formula & symmetry & functional & result \\
\hline
hcp Ba & P63/mmc & DFT-LDA & unit-cell volume 106.1 Å³; number of atoms in the cell 2 \\
SiSn & F-43m & r2SCAN meta-GGA & unit-cell volume 217.6 Å³; number of formula units Z 4 \\
fcc Rh & - & DFT (PBEsol) & unit-cell volume (4 atoms) 54.54 Å³; volume per atom 13.64 Å³ \\
GeSb2S4 & I-4m2 & DFT (PBEsol) & unit-cell volume 314.1 Å³; number of atoms in the cell 14; volume per atom 22.43 Å³ \\
Sr$_{2}$SnTiO$_{6}$ & No. 87 & SevenNet-l3i5 (machine-learned potential) & unit-cell volume (20 atoms) 259.8 Å³ \\
Mo$_{2}$IrRh & No. 123 & r2SCAN meta-GGA & unit-cell volume (Z = 1) 58.47 Å³ \\
Th$_{2}$CoSi$_{3}$ & No. 44 & r²SCAN+rVV10 & unit-cell volume (12 atoms) 234.8 Å³ \\
La$_{2}$IrPd & No. 225 & r2SCAN meta-GGA & unit-cell volume 378.8 Å³; number of formula units Z 4; volume per atom 23.68 Å³ \\